Calculated properties

| crystal | method | conduction-band offset (In₀.₅₆₂₅Ga₀.₄₃₇₅As₀.₇₅Sb₀.₂₅ minus In₀.₅₆₂₅Ga₀.₄₃₇₅As₀.₅Sb₀.₅) [eV] | valence-band offset (In₀.₅₆₂₅Ga₀.₄₃₇₅As₀.₅Sb₀.₅ minus In₀.₅₆₂₅Ga₀.₄₃₇₅As₀.₇₅Sb₀.₂₅) [eV] | calculated Eg(In₀.₅₆₂₅Ga₀.₄₃₇₅As₀.₅Sb₀.₅) [eV] | calculated Eg(In₀.₅₆₂₅Ga₀.₄₃₇₅As₀.₇₅Sb₀.₂₅) [eV] |
|---|---|---|---|---|---|
| interface of In₀.₅₆₂₅Ga₀.₄₃₇₅As₀.₅Sb₀.₅ with In₀.₅₆₂₅Ga₀.₄₃₇₅As₀.₇₅Sb₀.₂₅, coherently strained to (001)-oriented InAs | HSE06 + spin-orbit coupling | -0.209 | 0.104 | 0.300 | 0.194 |